MgZn6Ga12 (space group R-3) by r²SCAN => distance to the convex hull 92 meV/atom, cohesive energy (E_coh) 2.28 eV/atom, electronic DOS g(EF) 0.31 per eV per atom, γ_bare 13.9 mJ/(mol K²), density ρ 6.15 g/cm³
orthorhombic Ba2ZnN (space group Pnma, no. 62) by r2SCAN+rVV10 => distance to the convex hull 85 meV/atom, cohesive energy (E_coh) 3.19 eV/atom, electronic DOS g(EF) 0.47 per eV per atom, γ_bare 4.40 mJ/(mol K²), density ρ 5.09 g/cm³
orthorhombic YZr2 (space group Cmcm, no. 63) by r²SCAN => distance to the convex hull 93 meV/atom, cohesive energy (E_coh) 5.07 eV/atom, electronic DOS g(EF) 1.09 per eV per atom, γ_bare 7.71 mJ/(mol K²), density ρ 5.75 g/cm³
orthorhombic Fe2RhPt5 (space group Pbam, no. 55) by r²SCAN => distance to the convex hull 1 meV/atom, cohesive energy (E_coh) 5.68 eV/atom, electronic DOS g(EF) 0.63 per eV per atom, γ_bare 11.92 mJ/(mol K²), density ρ 17.03 g/cm³, formation energy with SOC -0.268 eV/atom
tetragonal ordered Zr0.5Ti1.5Rh (space group P4mm, no. 99) by r²SCAN => distance to the convex hull 49 meV/atom, cohesive energy (E_coh) 5.72 eV/atom, electronic DOS g(EF) 0.51 per eV per atom, γ_bare 3.63 mJ/(mol K²), density ρ 7.51 g/cm³
tetragonal ordered Ta0.75Nb0.25 (space group P4/mmm, no. 123) by r²SCAN => distance to the convex hull 9 meV/atom, cohesive energy (E_coh) 7.57 eV/atom, electronic DOS g(EF) 1.31 per eV per atom, γ_bare 3.09 mJ/(mol K²), density ρ 14.62 g/cm³, formation energy with SOC 0.000 eV/atom
tetragonal Ba2Pt5P (space group I4mm, no. 107) by r²SCAN => distance to the convex hull 35 meV/atom, cohesive energy (E_coh) 5.34 eV/atom, electronic DOS g(EF) 0.19 per eV per atom, γ_bare 3.60 mJ/(mol K²), density ρ 11.91 g/cm³, formation energy with SOC -0.800 eV/atom
orthorhombic ScCo2Si4 (space group Pnma, no. 62) by r²SCAN => distance to the convex hull 27 meV/atom, cohesive energy (E_coh) 5.15 eV/atom, electronic DOS g(EF) 0.24 per eV per atom, γ_bare 3.99 mJ/(mol K²), density ρ 5.04 g/cm³
cubic Mn5GaSe8 (space group F-43m, no. 216) by r²SCAN => distance to the convex hull 32 meV/atom, cohesive energy (E_coh) 3.59 eV/atom, electronic DOS g(EF) 0.32 per eV per atom, γ_bare 10.5 mJ/(mol K²), density ρ 5.23 g/cm³
tetragonal CaBiUO2 (space group I4mm, no. 107) by r²SCAN => distance to the convex hull 4 meV/atom, cohesive energy (E_coh) 5.69 eV/atom, electronic DOS g(EF) 0.22 per eV per atom, γ_bare 2.60 mJ/(mol K²), density ρ 8.33 g/cm³, formation energy with SOC -2.605 eV/atom
orthorhombic BaCaPtSi3 (space group Fmmm, no. 69) by r²SCAN => distance to the convex hull 44 meV/atom, cohesive energy (E_coh) 4.73 eV/atom, electronic DOS g(EF) 0.38 per eV per atom, γ_bare 5.46 mJ/(mol K²), density ρ 5.38 g/cm³, formation energy with SOC -0.758 eV/atom
rhombohedral K2Cu2IrO6 (space group R-3m, no. 166) by r²SCAN => distance to the convex hull 100 meV/atom, cohesive energy (E_coh) 4.08 eV/atom, electronic DOS g(EF) 0.39 per eV per atom, γ_bare 10.2 mJ/(mol K²), density ρ 5.25 g/cm³, formation energy with SOC -1.028 eV/atom
tetragonal Ti3Rh2Cu (space group P4/mmm, no. 123) by r²SCAN => distance to the convex hull 51 meV/atom, cohesive energy (E_coh) 5.36 eV/atom, electronic DOS g(EF) 0.76 per eV per atom, γ_bare 10.74 mJ/(mol K²), density ρ 7.83 g/cm³
ScRu4Ge3 (space group I4/mmm) by r²SCAN => distance to the convex hull 0.0 meV/atom, cohesive energy (E_coh) 5.57 eV/atom, electronic DOS g(EF) 0.20 per eV per atom, γ_bare 3.84 mJ/(mol K²), density ρ 9.86 g/cm³
monoclinic Ag3OsBr6Cl2 (space group C2/m, no. 12) by r2SCAN+rVV10 => distance to the convex hull 32 meV/atom, cohesive energy (E_coh) 2.86 eV/atom, electronic DOS g(EF) 0.13 per eV per atom, γ_bare 3.7 mJ/(mol K²), density ρ 5.60 g/cm³, formation energy with SOC -0.395 eV/atom
cubic ordered Nb3In0.5Al0.5 (space group Pm-3, no. 200) by r²SCAN => distance to the convex hull 36 meV/atom, cohesive energy (E_coh) 5.71 eV/atom, electronic DOS g(EF) 1.37 per eV per atom, γ_bare 12.92 mJ/(mol K²), density ρ 8.04 g/cm³
orthorhombic Ir3Ge2 (space group Cmcm, no. 63) by r²SCAN => distance to the convex hull 82 meV/atom, cohesive energy (E_coh) 6.01 eV/atom, electronic DOS g(EF) 0.30 per eV per atom, γ_bare 3.55 mJ/(mol K²), density ρ 16.09 g/cm³, formation energy with SOC -0.157 eV/atom
Zr2WSi2 (space group P4/mbm) by r²SCAN => distance to the convex hull 27 meV/atom, cohesive energy (E_coh) 6.51 eV/atom, electronic DOS g(EF) 0.28 per eV per atom, γ_bare 3.35 mJ/(mol K²), density ρ 8.24 g/cm³, formation energy with SOC -0.770 eV/atom
rhombohedral SrCa2Cu9 (space group R-3m, no. 166) by r²SCAN => distance to the convex hull 41 meV/atom, cohesive energy (E_coh) 3.48 eV/atom, electronic DOS g(EF) 0.41 per eV per atom, γ_bare 11.6 mJ/(mol K²), density ρ 6.27 g/cm³
monoclinic Pr2Re3B6 (space group C2/c, no. 15) by r²SCAN (remark: 4f levels left out) => distance to the convex hull 8 meV/atom, electronic DOS g(EF) 0.40 per eV per atom, γ_bare 10.4 mJ/(mol K²), density ρ 10.86 g/cm³, formation energy with SOC -0.452 eV/atom
cubic TiCoRhGa (space group F-43m, no. 216) by r²SCAN => distance to the convex hull 10 meV/atom, cohesive energy (E_coh) 5.14 eV/atom, electronic DOS g(EF) 0.31 per eV per atom, γ_bare 2.96 mJ/(mol K²), density ρ 8.71 g/cm³
Y3As2Se (space group P-3m1) by r²SCAN => distance to the convex hull 8 meV/atom, cohesive energy (E_coh) 5.38 eV/atom, electronic DOS g(EF) 0.24 per eV per atom, γ_bare 3.36 mJ/(mol K²), density ρ 5.60 g/cm³
TaNiPd2 (space group I4/mmm) by r²SCAN => distance to the convex hull 42 meV/atom, cohesive energy (E_coh) 5.60 eV/atom, electronic DOS g(EF) 0.37 per eV per atom, γ_bare 3.52 mJ/(mol K²), density ρ 13.23 g/cm³, formation energy with SOC -0.396 eV/atom
tetragonal Sr2Pt4AuSi3 (space group P-4m2, no. 115) by r²SCAN => distance to the convex hull 94 meV/atom, cohesive energy (E_coh) 5.23 eV/atom, electronic DOS g(EF) 0.45 per eV per atom, γ_bare 10.6 mJ/(mol K²), density ρ 10.71 g/cm³, formation energy with SOC -0.830 eV/atom